Simulation summary

Q: What does r²SCAN+rVV10 give for Ge2Te2S (No. 36)?
A: The interband ε2 (3 eV) is 20 and the interband ε2 (5 eV) is 6.8.

Task: estimate the r2SCAN meta-GGA result for NiAs-type TiSb.
Answer: interband ε2 (0.5 eV) 43, interband ε2 (0.75 eV) 26, interband ε2 (1 eV) 20, interband ε2 (1.25 eV) 18, interband ε2 (1.5 eV) 15 and interband ε2 (2 eV) 18

Task: estimate the r2SCAN meta-GGA result for Ni21InB20 (No. 221).
Answer: interband ε2 (0.5 eV) 63, interband ε2 (0.75 eV) 27, interband ε2 (1 eV) 25, interband ε2 (1.25 eV) 24, interband ε2 (1.5 eV) 23 and interband ε2 (2 eV) 14

Q: What does r2SCAN meta-GGA give for Ca3Pd2Ga3Ge (No. 189)?
A: The interband ε2 (3 eV) is 12 and the interband ε2 (5 eV) is 5.8.

Task: estimate the r2SCAN meta-GGA result for MgIr2Al2 (P4/mbm).
Answer: interband ε2 (0.5 eV) 54, interband ε2 (0.75 eV) 50, interband ε2 (1 eV) 33, interband ε2 (1.25 eV) 26, interband ε2 (1.5 eV) 20 and interband ε2 (2 eV) 14

Q: What does r2SCAN meta-GGA give for HfAsTe (No. 71)?
A: The interband ε2 (3 eV) is 11 and the interband ε2 (5 eV) is 13.

Q: What does r²SCAN+rVV10 give for Y5AsTe5 (No. 12)?
A: The interband ε2 (3 eV) is 7.3 and the interband ε2 (5 eV) is 8.3.

Task: estimate the r2SCAN meta-GGA result for TaNi9Ge2 (No. 123).
Answer: interband ε2 (3 eV) 17 and interband ε2 (5 eV) 9.1

Task: estimate the r2SCAN meta-GGA result for Nb2Ru3Ir3 (Pmmm).
Answer: interband ε2 (3 eV) 34 and interband ε2 (5 eV) 12

Task: estimate the r2SCAN meta-GGA result for Y3Ir2Ag (No. 123).
Answer: interband ε2 (3 eV) 8.0 and interband ε2 (5 eV) 11

Task: estimate the r2SCAN meta-GGA result for NbVNiPt (No. 47).
Answer: interband ε2 (3 eV) 20 and interband ε2 (5 eV) 9.3

Task: estimate the r2SCAN meta-GGA result for Zr4AgIn (No. 65).
Answer: interband ε2 (3 eV) 13 and interband ε2 (5 eV) 8.3

Q: What does r2SCAN meta-GGA give for Sc4Mg3Ag (No. 123)?
A: The interband ε2 (3 eV) is 6.8 and the interband ε2 (5 eV) is 6.6.

Q: What does r2SCAN meta-GGA give for Sr3Au2P4 (No. 12)?
A: The interband ε2 (3 eV) is 9.9 and the interband ε2 (5 eV) is 6.1.

Q: What does r2SCAN meta-GGA give for Mg2Cu3 (No. 64)?
A: The interband ε2 (0.5 eV) is 82, the interband ε2 (0.75 eV) is 68, the interband ε2 (1 eV) is 42, the interband ε2 (1.25 eV) is 22, the interband ε2 (1.5 eV) is 16 and the interband ε2 (2 eV) is 7.0.

Q: What does r2SCAN meta-GGA give for La2RhPdZn (No. 11)?
A: The interband ε2 (3 eV) is 15 and the interband ε2 (5 eV) is 7.0.

Task: estimate the r2SCAN meta-GGA result for Y5Sc3Se8 (No. 166).
Answer: interband ε2 (0.5 eV) 10, interband ε2 (0.75 eV) 4.4, interband ε2 (1 eV) 3.3, interband ε2 (1.25 eV) 2.8, interband ε2 (1.5 eV) 2.4 and interband ε2 (2 eV) 2.0

Q: What does r2SCAN meta-GGA give for Ag2ZnSn (No. 123)?
A: The interband ε2 (3 eV) is 6.5 and the interband ε2 (5 eV) is 4.4.

Task: estimate the r2SCAN meta-GGA result for Ca2Pt3Si (No. 194).
Answer: interband ε2 (0.5 eV) 63, interband ε2 (0.75 eV) 34, interband ε2 (1 eV) 27, interband ε2 (1.25 eV) 32, interband ε2 (1.5 eV) 26 and interband ε2 (2 eV) 15

Task: estimate the r2SCAN meta-GGA result for Rh2FeGa (No. 123).
Answer: interband ε2 (0.5 eV) 54, interband ε2 (0.75 eV) 27, interband ε2 (1 eV) 23, interband ε2 (1.25 eV) 24, interband ε2 (1.5 eV) 28 and interband ε2 (2 eV) 30

Q: What does r2SCAN meta-GGA give for Y3HfPd12 (No. 123)?
A: The interband ε2 (3 eV) is 23 and the interband ε2 (5 eV) is 10.

Q: What does r2SCAN meta-GGA give for MgPt3B (C2)?
A: The interband ε2 (3 eV) is 14 and the interband ε2 (5 eV) is 7.3.

Q: What does r2SCAN meta-GGA give for Cr3Fe2Si2 (R3m)?
A: The interband ε2 (0.5 eV) is 15, the interband ε2 (0.75 eV) is 27, the interband ε2 (1 eV) is 19, the interband ε2 (1.25 eV) is 26, the interband ε2 (1.5 eV) is 28 and the interband ε2 (2 eV) is 32.

Q: What does r²SCAN+U+rVV10 give for CuPtCl5 (C2/c)?
A: The interband ε2 (3 eV) is 5.3 and the interband ε2 (5 eV) is 1.6.

Q: What does r²SCAN+rVV10 give for ScI2 (No. 186)?
A: The interband ε2 (3 eV) is 0.27 and the interband ε2 (5 eV) is 5.2.

Task: estimate the r2SCAN meta-GGA result for Sc2TlP (R-3m).
Answer: interband ε2 (0.5 eV) 12, interband ε2 (0.75 eV) 13, interband ε2 (1 eV) 14, interband ε2 (1.25 eV) 20, interband ε2 (1.5 eV) 20 and interband ε2 (2 eV) 17

Task: estimate the r2SCAN meta-GGA result for LaMg2In (P4/mmm).
Answer: interband ε2 (0.5 eV) 61, interband ε2 (0.75 eV) 36, interband ε2 (1 eV) 26, interband ε2 (1.25 eV) 21, interband ε2 (1.5 eV) 22 and interband ε2 (2 eV) 20

Task: estimate the r2SCAN meta-GGA result for LaNiAu (No. 12).
Answer: interband ε2 (0.5 eV) 58, interband ε2 (0.75 eV) 40, interband ε2 (1 eV) 31, interband ε2 (1.25 eV) 29, interband ε2 (1.5 eV) 24 and interband ε2 (2 eV) 19

Q: What does r²SCAN+rVV10 give for Ca2ScHfBi4 (No. 10)?
A: The interband ε2 (0.5 eV) is 12, the interband ε2 (0.75 eV) is 14, the interband ε2 (1 eV) is 18, the interband ε2 (1.25 eV) is 19, the interband ε2 (1.5 eV) is 16 and the interband ε2 (2 eV) is 9.5.

Task: estimate the r2SCAN meta-GGA result for TiGaAl2 (No. 123).
Answer: interband ε2 (3 eV) 15 and interband ε2 (5 eV) 18

Q: What does r2SCAN meta-GGA give for Ir4ZnAl3 (Pmmm)?
A: The interband ε2 (0.5 eV) is 26, the interband ε2 (0.75 eV) is 19, the interband ε2 (1 eV) is 13, the interband ε2 (1.25 eV) is 13, the interband ε2 (1.5 eV) is 16 and the interband ε2 (2 eV) is 14.

Q: What does r2SCAN meta-GGA give for LaNi2Al (No. 166)?
A: The interband ε2 (3 eV) is 11 and the interband ε2 (5 eV) is 5.7.